First-principles data

Within DFT-r2SCAN, RuRh3Pt4 (C2/m) is found to have a R(450 nm) of 77 %, a R(550 nm) of 81 %, a R(633 nm) of 82 % and a R(650 nm) of 83 %.

Within DFT-r2SCAN, AlAu₄ (I4/m) is found to have a R(450 nm) of 57 %, a R(550 nm) of 70 %, a R(633 nm) of 76 % and a R(650 nm) of 77 %.

L11 CoPt (R-3m) was studied in DFT-r2SCAN, where its R(450 nm) equals 64 %, its R(550 nm) equals 68 %, its R(633 nm) equals 71 % and its R(650 nm) equals 70 %.

Within DFT-r2SCAN, Zr2VMn3 (P63/mmc) is found to have a R(450 nm) of 52 %, a R(550 nm) of 55 %, a R(633 nm) of 57 % and a R(650 nm) of 57 %.

Within DFT-r2SCAN, MgSn5 (C2/m) is found to have a R(450 nm) of 86 %, a R(550 nm) of 86 %, a R(633 nm) of 86 % and a R(650 nm) of 86 %.

BaMg₆Sn₄ (P-6m2) was studied in DFT-r2SCAN, where its R(450 nm) equals 62 %, its R(550 nm) equals 60 %, its R(633 nm) equals 54 % and its R(650 nm) equals 53 %.

Within DFT-r2SCAN, CePa8 (I4/mmm) is found to have a R(450 nm) of 69 %, a R(550 nm) of 71 %, a R(633 nm) of 72 % and a R(650 nm) of 72 %.

Within DFT-r2SCAN, AlNi₄Sc₂Si₃ (P-4m2) is found to have a R(450 nm) of 42 %, a R(550 nm) of 44 %, a R(633 nm) of 46 % and a R(650 nm) of 49 %.

AuNiV₆ (Pm-3) was studied in DFT-r2SCAN, where its R(450 nm) equals 58 %, its R(550 nm) equals 67 %, its R(633 nm) equals 67 % and its R(650 nm) equals 67 %.

Ag₂Ga₉Y₃ (Immm) was studied in DFT-r2SCAN, where its R(450 nm) equals 59 %, its R(550 nm) equals 61 %, its R(633 nm) equals 58 % and its R(650 nm) equals 58 %.

Within DFT-r2SCAN, AgGa₃Sn (P2₁/m) is found to have a R(450 nm) of 77 %, a R(550 nm) of 78 %, a R(633 nm) of 80 % and a R(650 nm) of 81 %.

Within r²SCAN+rVV10, Ba₂Bi₃CaPd₄ (P-4m2) is found to have a R(450 nm) of 40 %, a R(550 nm) of 37 %, a R(633 nm) of 49 % and a R(650 nm) of 49 %.

Within DFT-r2SCAN, Pd₂RuSc₄Sn (R-3m) is found to have a R(450 nm) of 46 %, a R(550 nm) of 41 %, a R(633 nm) of 39 % and a R(650 nm) of 40 %.

Within DFT-r2SCAN, Al₃MgZn₂ (Immm) is found to have a R(450 nm) of 81 %, a R(550 nm) of 75 %, a R(633 nm) of 73 % and a R(650 nm) of 72 %.

Within DFT-r2SCAN, Ir₇La₃Ni₂ (R-3m) is found to have a R(450 nm) of 58 %, a R(550 nm) of 64 %, a R(633 nm) of 67 % and a R(650 nm) of 67 %.

AlAu₄MgSc₂ (R-3m) was studied in DFT-r2SCAN, where its R(450 nm) equals 40 %, its R(550 nm) equals 51 %, its R(633 nm) equals 65 % and its R(650 nm) equals 68 %.

GaPt₂YZn (I-4m2) was studied in DFT-r2SCAN, where its R(450 nm) equals 41 %, its R(550 nm) equals 54 %, its R(633 nm) equals 69 % and its R(650 nm) equals 68 %.

Bi₂PtSr (Cmmm) was studied in r²SCAN+rVV10, where its R(450 nm) equals 42 %, its R(550 nm) equals 47 %, its R(633 nm) equals 50 % and its R(650 nm) equals 50 %.

PdSbSm (P6₃/mmc) was studied in DFT-r2SCAN, where its R(450 nm) equals 38 %, its R(550 nm) equals 48 %, its R(633 nm) equals 50 % and its R(650 nm) equals 50 %.

SrMg2Cu2Sn2 (R-3m) was studied in DFT-r2SCAN, where its R(450 nm) equals 49 %, its R(550 nm) equals 47 %, its R(633 nm) equals 48 % and its R(650 nm) equals 47 %.

Within DFT-r2SCAN, C₃GeHf₄ (P6₃/mmc) is found to have a R(450 nm) of 46 %, a R(550 nm) of 48 %, a R(633 nm) of 51 % and a R(650 nm) of 53 %.

Within DFT-r2SCAN, IrNb₄Ru₄ (I4/mmm) is found to have a R(450 nm) of 60 %, a R(550 nm) of 59 %, a R(633 nm) of 60 % and a R(650 nm) of 61 %.

Ge₂Mo (P6₂22) was studied in DFT-r2SCAN, where its R(450 nm) equals 53 %, its R(550 nm) equals 57 %, its R(633 nm) equals 54 % and its R(650 nm) equals 54 %.

Within DFT-r2SCAN, LaNi₂Sc (R-3m) is found to have a R(450 nm) of 52 %, a R(550 nm) of 58 %, a R(633 nm) of 64 % and a R(650 nm) of 63 %.

Within DFT-r2SCAN, Sr2Pt3CuAl4 (P-4m2) is found to have a R(450 nm) of 65 %, a R(550 nm) of 68 %, a R(633 nm) of 69 % and a R(650 nm) of 69 %.

Within DFT-r2SCAN, AgBiIn₄ (C2/m) is found to have a R(450 nm) of 79 %, a R(550 nm) of 81 %, a R(633 nm) of 81 % and a R(650 nm) of 81 %.

Within DFT-r2SCAN, Co₅Nb (Cmmm) is found to have a R(450 nm) of 63 %, a R(550 nm) of 63 %, a R(633 nm) of 62 % and a R(650 nm) of 62 %.

Within DFT-r2SCAN, AlAu₆Sr (P4/mmm) is found to have a R(450 nm) of 49 %, a R(550 nm) of 72 %, a R(633 nm) of 76 % and a R(650 nm) of 77 %.

PtRhSi₄Y₂ (Amm2) was studied in DFT-r2SCAN, where its R(450 nm) equals 44 %, its R(550 nm) equals 50 %, its R(633 nm) equals 51 % and its R(650 nm) equals 52 %.

Within r²SCAN+rVV10, CoLa₃Sb (Pm-3m) is found to have a R(450 nm) of 44 %, a R(550 nm) of 43 %, a R(633 nm) of 38 % and a R(650 nm) of 39 %.

Within DFT-r2SCAN, HfPt₁₂Sn₃ (P4/mmm) is found to have a R(450 nm) of 57 %, a R(550 nm) of 62 %, a R(633 nm) of 59 % and a R(650 nm) of 58 %.

Pd8InSb2 (C2/m) was studied in DFT-r2SCAN, where its R(450 nm) equals 53 %, its R(550 nm) equals 58 %, its R(633 nm) equals 59 % and its R(650 nm) equals 60 %.